MS2 predicts that Cd2MnI2Cl4 (space group C2/m) (remark: another spin order may be lower) has a magnetic moment of 5.00 μB per formula unit.
HSE06 gives rhombohedral Lu<sub>3</sub>AlO<sub>6</sub> (space group No. 148) a magnetic moment of 0.00 μB per formula unit.
r2SCAN+U predicts that trigonal CsGaNpBr<sub>6</sub> (space group No. 149) has a magnetic moment of 3.00 μB per formula unit.
r2SCANh predicts that MnV5O12 (space group C2) has a magnetic moment of 8.00 μB per formula unit.
r2SCAN predicts that Nb4VTe4 (space group I4/m) has a magnetic moment of 0.00 μB per formula unit.
r2SCAN gives tetragonal Hf<sub>5</sub>TiRh<sub>4</sub> (space group No. 123) a magnetic moment of 0.00 μB per formula unit.
r2SCAN gives tetragonal LiTi<sub>4</sub>MoAl<sub>4</sub> (space group No. 83) a magnetic moment of 0.00 μB per formula unit.
r2SCAN gives tetragonal SrAg<sub>2</sub>Si<sub>2</sub> (space group No. 139) a magnetic moment of 0.00 μB per formula unit.
r2SCAN+rVV10 predicts that trigonal Li<sub>4</sub>CaSn<sub>4</sub>Te<sub>7</sub> (space group No. 164) has a magnetic moment of 0.00 μB per formula unit.
r2SCAN gives rhombohedral SrZrN<sub>2</sub> (space group No. 166) a magnetic moment of 0.00 μB per formula unit.
r2SCAN gives monoclinic Ti<sub>2</sub>Ta<sub>2</sub>O<sub>9</sub> (space group No. 15) a magnetic moment of 0.00 μB per formula unit.
LDA gives rhombohedral NiMo<sub>3</sub>Se<sub>8</sub> (space group No. 148) (remark: another spin order may be lower) a magnetic moment of 3.23 μB per formula unit.
r2SCAN+rVV10 gives monoclinic BaP<sub>3</sub> (space group No. 14) a magnetic moment of 0.00 μB per formula unit.
optPBE-vdW gives UCo2 (space group Fd-3m) a magnetic moment of 0.67 μB per formula unit.
HSE06 gives tetragonal CuAl<sub>3</sub>As<sub>2</sub>Se<sub>2</sub> (space group No. 115) a magnetic moment of 0.00 μB per formula unit.
r2SCAN gives hexagonal CsNi<sub>3</sub>In<sub>5</sub> (space group No. 191) a magnetic moment of 0.00 μB per formula unit.
r2SCAN+rVV10 gives CuAu-ordered InGaSb<sub>2</sub> a magnetic moment of 0.00 μB per formula unit.
r2SCAN gives trigonal LiRhTeO<sub>6</sub> (space group No. 163) a magnetic moment of 0.00 μB per formula unit.
PBE gives tetragonal BaLa<sub>2</sub>PdO<sub>5</sub> (space group No. 127) a magnetic moment of 0.00 μB per formula unit.
r2SCAN+U predicts that DyMnO3 (space group Pnma) (remark: 4f moments left out) has a magnetic moment of 4.0 μB per formula unit.
HSE06 gives rhombohedral Zn<sub>2</sub>In<sub>2</sub>O<sub>5</sub> (space group No. 160) a magnetic moment of 0.00 μB per formula unit.
r2SCAN+D3 predicts that CrBr3 (space group R-3) (remark: D3 may have made this false) has a magnetic moment of 3.0 μB per formula unit.
PBEsol predicts that tetragonal ThNiCuSi<sub>2</sub> (space group No. 119) has a magnetic moment of 0.00 μB per formula unit.
r2SCAN gives rhombohedral FeIr (space group No. 166) a magnetic moment of 0.00 μB per formula unit.
r2SCAN+U predicts that rhombohedral Al<sub>3</sub>VO<sub>6</sub> (space group No. 146) has a magnetic moment of 0.00 μB per formula unit.
r2SCANh gives BaV4O9 (space group P2/c) (remark: the magnetic order is undecided) a magnetic moment of 0.00 μB per formula unit.
revPBE predicts that MnZnO2 (space group P3m1) (remark: not the ground state) has a magnetic moment of 4.96 μB per formula unit.
r2SCAN+rVV10 predicts that orthorhombic SrAlON (space group No. 24) has a magnetic moment of 0.00 μB per formula unit.
r2SCAN predicts that monoclinic Sr<sub>3</sub>IrO<sub>5</sub> (space group No. 4) (remark: the magnetic order is undecided) has a magnetic moment of 1.00 μB per formula unit.
HSE06 predicts that Sc3VO6 (space group R-3) has a magnetic moment of 2.0 μB per formula unit.
r2SCAN+rVV10 predicts that monoclinic CsZr<sub>2</sub>Br<sub>9</sub> (space group No. 13) has a magnetic moment of 0.00 μB per formula unit.
LDA (VWN) gives hexagonal Mn<sub>3</sub>Ge (space group No. 194) a magnetic moment of 6.85 μB per formula unit.